Task: estimate the PET-OMat-S (machine-learned potential) result for Nb4V2C3N3 [C2/m].
Answer: volume of the conventional unit cell 253.6 Å³ and number of atoms in the cell 24

Task: estimate the r2SCAN+rVV10 result for Hg1 I3 Sb1 Zn2 [Pmm2].
Answer: volume of the unit cell 247.9 Å³ and number of atoms in the cell 7

Task: estimate the EAM (force field) result for Pt3CuAl2 [P3m1] (remark: doubtful: it relaxed to a cell whose proportions differ from the given one's by over 8%).
Answer: unit cell volume 87.58 Å³ and number of atoms in the cell 6

Q: What does PET-OMat-S+D3(BJ) (machine-learned potential) give for I6 Mg2 V1 [P-31m]?
A: The volume of the unit cell is 291.3 Å³ and the number of formula units Z is 1.